Simulation summary

Compound; Space group; System; Method; Smallest direct energy gap from single-shot GW with r²SCAN orbitals and eigenvalues [eV]; G₀W₀/r²SCAN gap difference E_g(direct) − E_g(fundamental) [eV]
ZnSb2Te4; P-3m1; start: r²SCAN; G0W0 from r²SCAN; 0.69; 0.00
Ru4TeSe7; R3; start: r²SCAN; G0W0 from r²SCAN; 0.68; 0.20
Al3 Mg3 N5; P2_1/c, no. 14; start: r²SCAN; G0W0 from r²SCAN; 4.02; 0.00